Calculated properties

Mn3Al4 (Immm) by DFT (r2SCAN) -> unit cell volume (Z = 2) 201.9 Å³, volume per atom 14.42 Å³
MnPd3Rb2O6 (R-3m, #166) by PBE+U -> unit cell volume (hexagonal axes, Z = 3) 631.4 Å³
BaSr2ZrTi2O9 (P-3m1) by DFT (PBEsol) -> unit cell volume (Z = 1) 191.5 Å³, volume per atom 12.77 Å³
TlMnRuO6 (P312) by DFT (r2SCAN) -> unit cell volume 104.0 Å³, number of formula units Z 1, volume per atom 11.56 Å³
LiNa3Br4 (P-43m, #215) by MACE-MPA-0 (machine-learned potential) -> unit cell volume 268.6 Å³, number of formula units Z 1
WTaN2 (Pmc2_1, #26) by PET-OMAD-S (machine-learned potential) -> unit cell volume 96.92 Å³, number of atoms in the cell 8, volume per atom 12.11 Å³
PdPt2Ni8Mn (Amm2, #38) by MACE-MPA-0 (machine-learned potential) -> unit cell volume 297.1 Å³, number of formula units Z 2
monoclinic Cu2GeS3 (Cc, #9) by B3LYP -> unit cell volume 472.3 Å³, number of formula units Z 4
Co4Zr5 (C2/m, #12) by DFT (r2SCAN) -> unit cell volume 307.3 Å³, number of formula units Z 2
SnGe3Te4 (R3m, #160) by optB88-vdW -> unit cell volume (hexagonal axes) 753.9 Å³, number of formula units Z 3, volume per atom 31.41 Å³
HgAuCsTe2 (Cmme, #67) by MACE-MPA-0 (machine-learned potential) -> unit cell volume (20 atoms) 794.7 Å³
TiSiN2O (P2_1, #4) by DFT-LDA -> unit cell volume (10 atoms) 138.5 Å³